Calculations on a Hf monovacancy complexed with W at the Hf position (V_{Hf}–W_{Hf}) in ordered Hf₀.₅Zr₀.₅O₂ (No. 7) (ordered mixed crystal) with HSE06 (remark: W_Hf–v_Hf can rearrange into a lower defect; v_Hf can rearrange into a lower defect; a level of W_Hf–v_Hf may be missing) yield a binding energy Eb (positive means attraction) for Fermi level in the middle of the gap of 1.69 eV.
With HSE06, we obtain for rhombohedral BiAlO3 (R3c) (remark: with spin-orbit coupling) a formation energy with respect to competing phases of 80 meV/atom.
With r²SCAN+rVV10, we obtain for BaCaMgBi₂ (No. 36) a modulus of the calcium nuclear quadrupole coupling e²Qq/h of 1.16 MHz, a frequency of the uppermost Ca NQR line of 0.247 MHz, a principal component of the electric field gradient at the magnesium site of 0.86 ×10²¹ V/m², an EFG asymmetry parameter η at the Mg site of 0.75, a modulus of the magnesium nuclear quadrupole coupling e²Qq/h of 4.16 MHz and a frequency of the uppermost Mg NQR line of 1.15 MHz.
With r²SCAN+SOC, we obtain for electrons in AgAsSeO₆ (No. 149) (remark: The undoped crystal's own electrons and holes change the coefficient by 10 μV/K or more up to 10¹⁹ per cm³ at 900 K, and the second set's often at heavier doping and lower temperature too. Those values hang on the gap, and on giving electrons and holes the same relaxation time. r2SCAN usually makes a gap too narrow. HSE06 gives these bands a gap of 1.97 eV) a thermopower at 900 K for a doping level of 1e+18 cm⁻³ of -268 uV/K, a thermopower at 900 K for a doping level of 1e+19 cm⁻³ of -300 uV/K and a thermopower at 900 K for a doping level of 1e+20 cm⁻³ of -144 uV/K.
With M06-SX, we obtain for Pb₃CdSSe₃ (No. 44) a calculated E_gap of 1.50 eV.
With r²SCAN+rVV10, we obtain for Cs₂BaNpSe₄ (No. 10) a magnetic moment of 0.38 μB per atom.
With HSE06, we obtain for Mg₂TaIn (No. 123) a softest optical mode frequency at q = 0 (negative if unstable) of 127.9 cm⁻¹.
With HSE06, we obtain for NiPtPd₄Au₂ (No. 139) a magnetic moment of 0.37 μB per atom.
Calculations on Sc₁₀Sn₃As₃ (No. 189) with r2SCAN yield a plasma frequency ωp of 1.78 eV, an RMS Fermi velocity of 2.03 ×10⁵ m/s, a ρ·λ of 33.7 ×10⁻¹⁶ Ω m², a minimum plasma frequency of 1.76 eV, a largest intraband plasma frequency of 1.83 eV and a product of bulk resistivity and mean free path (ρ0λ) along the optimal axis of 33.2 ×10⁻¹⁶ Ω m².
With r²SCAN+U+rVV10, we obtain for Na₃MnIn₃Cl₈ (No. 166) a formation energy relative to the convex hull of 51 meV/atom and a crystal density of 3.10 g/cc.
Calculations on Cu2MnSiSe4 (I-42m) with LC-ωPBE yield a magnetic moment of 0.62 μB per atom.
Calculations on Nb₄ReMo (No. 65) (under 4.5 GPa pressure) with PET-OMat-S (machine-learned potential) yield a volume per atom of 16.9 Å3/atom.
Calculations on Cs₂Zr₇CI₁₈ (No. 148) with r²SCAN+rVV10 yield an average Bader volume per Cs atom of 39.6 Å^3, an average Bader volume per Zr atom of 15.2 Å^3, an average Bader volume per C atom of 16.1 Å^3 and an average Bader volume per I atom of 43.4 Å^3.
With r²SCAN+rVV10, we obtain for tetragonal CoGa₃(001) on top of hexagonal YCuO₂(112̄2) (remark: this method failed a lab check: work of separation) an ideal work of separation (W_sep) of 1.92 J/m².
Calculations on Pd₅Ga₂Ge (No. 55) with r2SCAN yield a volume per atom of 14.8 Å3/atom.
Calculations on Na2HfCl2Br4 (C2/m) with PBEsol yield a softest optical mode frequency at q = 0 (negative if unstable) of 30.52 cm⁻¹, an ε∞ (isotropic average) of 3.270 and an orientationally averaged refractive index in the long-wavelength limit of 1.808.